DFT results

Crystal & Symmetry & Theory & Result \\
\hline
AuRhMg$_{2}$ & Fm$\bar{3}$m & DFT (r2SCAN) & mean net atomic charge of Mg from Bader analysis 1.61 e; mean net atomic charge of Rh from Bader analysis -1.44 e; mean net atomic charge of Au from Bader analysis -1.77 e \\
HfTi3 & Pmmn & DFT (r2SCAN) & mean net atomic charge of Hf from Bader analysis -0.70 e; mean net atomic charge of Ti from Bader analysis 0.23 e \\
LiMoO$_{6}$P & Pbcn & DFT (r2SCAN) & mean net atomic charge of Li from Bader analysis 0.91 e; mean net atomic charge of Mo from Bader analysis 2.89 e; mean net atomic charge of P from Bader analysis 3.91 e; mean net atomic charge of O from Bader analysis -1.28 e \\
α-GeTe & - & r2SCAN+rVV10 & mean net atomic charge of Ge from Bader analysis 0.39 e; mean net atomic charge of Te from Bader analysis -0.39 e \\
Sn$_{4}$Au$_{3}$PtLa$_{2}$ & P$\bar{4}$m2 & DFT (r2SCAN) & mean net atomic charge of La from Bader analysis 1.63 e; mean net atomic charge of Pt from Bader analysis -1.22 e; mean net atomic charge of Au from Bader analysis -1.12 e; mean net atomic charge of Sn from Bader analysis 0.33 e \\
BiCaSr$_{2}$N & P4/mmm & r2SCAN+rVV10 & mean net atomic charge of Sr from Bader analysis 1.35 e; mean net atomic charge of Ca from Bader analysis 1.39 e; mean net atomic charge of Bi from Bader analysis -2.04 e; mean net atomic charge of N from Bader analysis -2.05 e \\
SrI2·H2O & Pnma & DFT (r2SCAN) & mean net atomic charge of Sr from Bader analysis 1.61 e; mean net atomic charge of O from Bader analysis -1.28 e; mean net atomic charge of H from Bader analysis 0.61 e; mean net atomic charge of I from Bader analysis -0.77 e \\
CoZrBN & P4/nmm & DFT (r2SCAN) & mean net atomic charge of Zr from Bader analysis 2.06 e; mean net atomic charge of Co from Bader analysis -0.27 e; mean net atomic charge of B from Bader analysis 0.24 e; mean net atomic charge of N from Bader analysis -2.04 e \\
SnZr$_{2}$Mg & P4/mmm & DFT (r2SCAN) & mean net atomic charge of Zr from Bader analysis 0.33 e; mean net atomic charge of Sn from Bader analysis -1.99 e \\
La4Ir3 & I-43d & DFT (r2SCAN) & mean net atomic charge of La from Bader analysis 1.35 e; mean net atomic charge of Ir from Bader analysis -1.80 e \\
Cs3Cr2Br9 & P63/mmc & r2SCAN+U+rVV10 & mean net atomic charge of Cs from Bader analysis 0.85 e; mean net atomic charge of Cr from Bader analysis 1.48 e; mean net atomic charge of Br from Bader analysis -0.61 e \\
PtBaSi$_{4}$ & C2/m & DFT (r2SCAN) & mean net atomic charge of Ba from Bader analysis 1.23 e; mean net atomic charge of Pt from Bader analysis -1.43 e; mean net atomic charge of Si from Bader analysis 0.05 e \\
Al$_{3}$RuY & Pm$\bar{3}$m & DFT (r2SCAN) & mean net atomic charge of Y from Bader analysis 1.49 e; mean net atomic charge of Ru from Bader analysis -3.72 e; mean net atomic charge of Al from Bader analysis 0.74 e \\
In$_{3}$Y$_{5}$ & P6$_{3}$/mcm & DFT (r2SCAN) & mean net atomic charge of Y from Bader analysis 1.35 e; mean net atomic charge of In from Bader analysis -2.24 e \\
AuPd$_{6}$Ba$_{2}$B & R$\bar{3}$m & DFT (r2SCAN) & mean net atomic charge of Ba from Bader analysis 1.29 e; mean net atomic charge of Pd from Bader analysis -0.36 e; mean net atomic charge of Au from Bader analysis -0.68 e; mean net atomic charge of B from Bader analysis 0.23 e \\
Hg$_{2}$NaF$_{5}$ & Cmcm & DFT (r2SCAN) & mean net atomic charge of Na from Bader analysis 0.91 e; mean net atomic charge of Hg from Bader analysis 1.33 e; mean net atomic charge of F from Bader analysis -0.71 e \\
C12H12N2OS & P21 & r2SCAN+rVV10 & mean net atomic charge of C from Bader analysis 0.19 e; mean net atomic charge of H from Bader analysis 0.13 e; mean net atomic charge of O from Bader analysis -1.12 e; mean net atomic charge of N from Bader analysis -1.31 e; mean net atomic charge of S from Bader analysis -0.03 e \\
MgCd2Te3 & Cc & r2SCAN+rVV10 & mean net atomic charge of Mg from Bader analysis 1.60 e; mean net atomic charge of Cd from Bader analysis 0.61 e; mean net atomic charge of Te from Bader analysis -0.94 e \\
WCl3 & P1 & r2SCAN+U+rVV10 & mean net atomic charge of W from Bader analysis 1.55 e; mean net atomic charge of Cl from Bader analysis -0.52 e \\
Ac$_{2}$SiO$_{7}$C & P$\bar{1}$ & DFT (r2SCAN) & mean net atomic charge of Ac from Bader analysis 2.39 e; mean net atomic charge of Si from Bader analysis 3.30 e; mean net atomic charge of C from Bader analysis 2.39 e; mean net atomic charge of O from Bader analysis -1.50 e \\
Zn$_{2}$MgSb$_{2}$ & P$\bar{3}$m1 & DFT (r2SCAN) & mean net atomic charge of Mg from Bader analysis 1.58 e; mean net atomic charge of Zn from Bader analysis 0.38 e; mean net atomic charge of Sb from Bader analysis -1.18 e \\
Sr2ZnHfS5 & Cmc21 & DFT (r2SCAN) & mean net atomic charge of Sr from Bader analysis 1.55 e; mean net atomic charge of Zn from Bader analysis 0.92 e; mean net atomic charge of Hf from Bader analysis 2.27 e; mean net atomic charge of S from Bader analysis -1.26 e \\
C$_{8}$H$_{4}$Cl$_{2}$N$_{2}$S$_{2}$ & P$\bar{1}$ & r2SCAN+rVV10 & mean net atomic charge of C from Bader analysis 0.23 e; mean net atomic charge of H from Bader analysis 0.08 e; mean net atomic charge of N from Bader analysis -1.35 e; mean net atomic charge of S from Bader analysis 0.48 e; mean net atomic charge of Cl from Bader analysis -0.20 e \\
Au$_{2}$Ca$_{6}$NS & P2$_{1}$/c & r2SCAN+rVV10 & mean net atomic charge of Ca from Bader analysis 1.35 e; mean net atomic charge of Au from Bader analysis -2.21 e; mean net atomic charge of N from Bader analysis -2.09 e; mean net atomic charge of S from Bader analysis -1.63 e \\
ZnCsBP$_{2}$O$_{8}$ & P$\bar{1}$ & DFT (r2SCAN) & mean net atomic charge of Cs from Bader analysis 0.93 e; mean net atomic charge of Zn from Bader analysis 1.40 e; mean net atomic charge of B from Bader analysis 2.46 e; mean net atomic charge of P from Bader analysis 3.89 e; mean net atomic charge of O from Bader analysis -1.57 e \\
C$_{24}$H$_{26}$Cl$_{14}$N$_{4}$Si & C2/m & r2SCAN+rVV10 & mean net atomic charge of N from Bader analysis -1.51 e; mean net atomic charge of H from Bader analysis 0.07 e; mean net atomic charge of Si from Bader analysis 3.03 e; mean net atomic charge of C from Bader analysis 0.21 e; mean net atomic charge of Cl from Bader analysis -0.28 e \\
HgVTeO6 & C2/c & DFT (r2SCAN) & mean net atomic charge of Hg from Bader analysis 1.20 e; mean net atomic charge of V from Bader analysis 2.19 e; mean net atomic charge of Te from Bader analysis 3.37 e; mean net atomic charge of O from Bader analysis -1.13 e \\
NbV4W5 & P4/mmm & DFT (r2SCAN) & mean net atomic charge of Nb from Bader analysis 0.62 e; mean net atomic charge of V from Bader analysis 0.74 e; mean net atomic charge of W from Bader analysis -0.72 e \\
CrO3 & Amm2 & r2SCAN+rVV10 & mean net atomic charge of Cr from Bader analysis 2.18 e; mean net atomic charge of O from Bader analysis -0.73 e \\
ordered Ba$_{0.2}$Ca$_{0.8}$Se & C2/m & r2SCAN+rVV10 & mean net atomic charge of Ba from Bader analysis 1.40 e; mean net atomic charge of Ca from Bader analysis 1.51 e; mean net atomic charge of Se from Bader analysis -1.49 e \\
Cd$_{11}$Pr & Pm$\bar{3}$m & DFT (r2SCAN) & mean net atomic charge of Pr from Bader analysis 1.44 e; mean net atomic charge of Cd from Bader analysis -0.13 e \\
MgW4O12 & P-42m & r2SCAN+U & mean net atomic charge of Mg from Bader analysis 1.80 e; mean net atomic charge of W from Bader analysis 3.11 e; mean net atomic charge of O from Bader analysis -1.19 e \\